[r2SCAN] Ga₄Al₃In₃P₄Sb₆ (space group #8): volume of the conventional unit cell = 1084 Å³, number of atoms in the cell = 40, volume per atom = 27.09 Å³